DFT results

Task: estimate the PET-OMat-S (machine-learned potential) result for orthorhombic MgY₂Rh₂ (No. 71) (under 1.5 GPa pressure).
Answer: atomic volume 20.7 Å3/atom

Q: What does PET-OMAD-S (machine-learned potential) give for tetragonal B₅PN₂Sb₂ (No. 119)?
A: The atomic volume is 11.2 Å3/atom.

Task: estimate the SevenNet-0 (machine-learned potential) result for Co2AgCu2 (R-3m).
Answer: atomic volume 12.9 Å3/atom

Q: What does rVV10 give for triclinic C₃F₆ (No. 2) (under 4 GPa pressure)?
A: The atomic volume is 10.4 Å3/atom.